- AgAu₇ in Fm3̄m: r2SCAN ρ 17.64 g/cm3, energy relative to competing phases 1 meV/atom, cohesive energy (E_coh) 3.38 eV atom⁻¹, density of states at the Fermi level 0.26 per eV per atom
- HgGa₂Si₆S₂ in P3̄m1: r2SCAN+rVV10 ρ 3.92 g/cm3, cohesive energy (E_coh) 4.04 eV atom⁻¹
- Ta2BS in P63/mmc: r2SCAN ρ 11.98 g/cm3, energy relative to competing phases 19 meV/atom, cohesive energy (E_coh) 7.21 eV atom⁻¹, density of states at the Fermi level 0.28 per eV per atom
- KMoSbO5 in P21/c: r2SCAN+rVV10 ρ 4.10 g/cm3, energy relative to competing phases 10 meV/atom, cohesive energy (E_coh) 5.01 eV atom⁻¹
- amorphous Ge36As18Te46: r2SCAN+rVV10 (remark: a learned potential made the glass) mass density 5.304 g/cm3, elastic modulus (E) 26.136 GPa, mean coordination number (MCN) 2.927, average bond length d_avg 2.627 Å, per-atom formation energy 0.070 eV atom⁻¹
- amorphous Ge6Se94: r2SCAN+rVV10 (remark: a learned potential made the glass) mass density 4.157 g/cm3, elastic modulus (E) 11.264 GPa, mean coordination number (MCN) 2.123, average bond length d_avg 2.365 Å, per-atom formation energy 0.043 eV atom⁻¹
- CoRu₃Sb₉Te₃ in R3: r2SCAN ρ 7.69 g/cm3, energy relative to competing phases 10 meV/atom, cohesive energy (E_coh) 3.59 eV atom⁻¹
- LaYNi₂Au in Amm2, 3 + 3 superlattice: r2SCAN ρ 8.910 g/cm3, average nearest-neighbor distance ⟨dNN⟩ 2.650 Å, unit-cell parameter a 3.756 Å, lattice constant b 3.875 Å, c-axis lattice parameter 41.66 Å, mean nearest-neighbour (NN) distance of lanthanum for a coordination number of 10 3.080 Å
- amorphous Co77Fe12B11: r2SCAN (remark: a learned potential made the glass) mass density 8.445 g/cm3, mean coordination number (MCN) 12.4, average bond length d_avg 2.464 Å, per-atom formation energy 0.0624 eV atom⁻¹
- Ba3Ag4In2 in C2/m: r2SCAN ρ 6.451 g/cm3, average nearest-neighbor distance ⟨dNN⟩ 3.056 Å, unit-cell parameter a 12.33 Å, lattice constant b 4.986 Å, c-axis lattice parameter 9.649 Å, interaxial angle β in the conventional cell 111.4 degrees
- SrGe₂ (strontium digermanide) in P6₃mc: r2SCAN+rVV10 ρ 5.02 g/cm3, energy relative to competing phases 15 meV/atom, cohesive energy (E_coh) 3.93 eV atom⁻¹, density of states at the Fermi level 0.08 per eV per atom
- a-TiO₂-Lu₂O₃-ZrO₂ (molar ratio 60:25:15): r2SCAN+rVV10 (remark: a learned potential made the glass) mass density 6.42 g/cm3
- Mg3Ni3P4 in P-43m: r2SCAN ρ 3.856 g/cm3, average nearest-neighbor distance ⟨dNN⟩ 2.336 Å, unit-cell parameter a 5.435 Å, average of the 4 shortest interatomic distances from the Ni site 2.236 Å
- AuSc₄N₃ in P6₃/mmc: r2SCAN ρ 6.42 g/cm3
- GaSnTaO₆ in P4₂nm: r2SCAN+rVV10 ρ 7.69 g/cm3, energy relative to competing phases 34 meV/atom, cohesive energy (E_coh) 6.00 eV atom⁻¹
- Co₅₇P₂₅Ta₁₈ amorphous alloy: r2SCAN (remark: a learned potential made the glass) mass density 10.2 g/cm3
- Zr₆NiSe₂ in P6̄2m: r2SCAN ρ 7.246 g/cm3, average nearest-neighbor distance ⟨dNN⟩ 2.747 Å, unit-cell parameter a 7.464 Å, c-axis lattice parameter 3.629 Å, average of the 6 shortest interatomic distances from the Ni site 2.579 Å
- FeCo3 in P4/mmm: r2SCAN ρ 8.71 g/cm3
- NiZrO₃ in Cmcm: r2SCAN+U ρ 6.48 g/cm3
- CsW4Ni20Cu4Te4 in P4/mmm: r2SCAN+rVV10 ρ 9.13 g/cm3, energy relative to competing phases 55 meV/atom, cohesive energy (E_coh) 4.91 eV atom⁻¹, density of states at the Fermi level 0.86 per eV per atom
- ordered PbMg₀.₅Zn₀.₅Se₂ in Pm: r2SCAN ρ 5.505 g/cm3, average nearest-neighbor distance ⟨dNN⟩ 2.585 Å, unit-cell parameter a 6.534 Å, lattice constant b 4.168 Å, c-axis lattice parameter 9.083 Å, interaxial angle β in the conventional cell 90.57 degrees
- a-Ge₄₄Se₃₂Te₂₄: r2SCAN+rVV10 (remark: a learned potential made the glass) mass density 5.038 g/cm3, elastic modulus (E) 25.659 GPa, mean coordination number (MCN) 2.880, average bond length d_avg 2.564 Å, per-atom formation energy -0.063 eV atom⁻¹
- Sc₅Pd₄Si₆ in Immm: r2SCAN+rVV10 ρ 5.51 g/cm3, energy relative to competing phases -54 meV/atom, cohesive energy (E_coh) 5.52 eV atom⁻¹, density of states at the Fermi level 0.30 per eV per atom
- amorphous Sb33Te35Se32: r2SCAN+rVV10 (remark: a learned potential made the glass) mass density 5.580 g/cm3, elastic modulus (E) 20.550 GPa, mean coordination number (MCN) 2.637, average bond length d_avg 2.774 Å, per-atom formation energy -0.080 eV atom⁻¹